Simulation summary

According to hybrid DFT (HSE06), CaMgMnF<sub>6</sub> (P-31c) has a calculated E<sub>g</sub>^dir of 6.07 eV.

At the hybrid DFT (HSE06) level, PuOSe (P4/nmm) shows a calculated E<sub>g</sub>^dir of 0.59 eV.

According to GW (G0W0 from r2SCAN), Al<sub>3</sub>O<sub>3</sub>N (R-3m) has a calculated E<sub>g</sub>^dir of 7.13 eV, a Z(VBM) of 0.81 and a CBM quasiparticle weight Z of 0.86.

At the hybrid DFT (HSE06) level, LiTlSr<sub>2</sub>Br<sub>6</sub> (R3) shows a calculated E<sub>g</sub>^dir of 4.82 eV, a calculated band gap with SOC of 4.55 eV and a calculated smallest direct gap including spin–orbit coupling (SOC) of 4.58 eV.

According to DFT (r2SCAN), ilmenite-type cadmium metagermanate has a calculated E<sub>g</sub>^dir of 2.49 eV.

At the hybrid DFT (HSE06) level, Sr<sub>2</sub>MnTe<sub>3</sub> (Pnma) shows a calculated E<sub>g</sub>^dir of 2.16 eV and a calculated band gap with SOC of 2.05 eV.

At the hybrid DFT (HSE06) level, Na<sub>2</sub>Ge<sub>2</sub>S<sub>5</sub> (Cmcm) shows a calculated E<sub>g</sub>^dir of 3.80 eV and a calculated band gap with SOC of 3.75 eV.

According to r2SCANh, K<sub>2</sub>CdSnTeSeS<sub>2</sub> (P1) has a calculated E<sub>g</sub>^dir of 2.70 eV, a calculated band gap with SOC of 2.55 eV, a density ρ of 4.13 g/cm^3 and a formation energy ΔE<sub>cp</sub> relative to the most competing phases of 19 meV/atom.

At the DFT (r2SCAN) level, Li<sub>5</sub>NI<sub>2</sub> (Immm) shows a calculated E<sub>g</sub>^dir of 2.96 eV and a calculated band gap with SOC of 2.92 eV.

According to r2SCAN+U+rVV10, K<sub>3</sub>MnIn<sub>3</sub>Br<sub>8</sub> (R-3m) has a calculated E<sub>g</sub>^dir of 3.16 eV.

According to hybrid DFT (HSE06), NaAg<sub>3</sub>ZrTe<sub>4</sub> (P-43m) has a calculated E<sub>g</sub>^dir of 2.73 eV, a calculated band gap with SOC of 2.22 eV and a calculated smallest direct gap including spin–orbit coupling (SOC) of 2.68 eV.

According to hybrid DFT (HSE06), SrErInBr6 (P-31c) (remark: 4f levels left out) has a calculated E<sub>g</sub>^dir of 4.06 eV.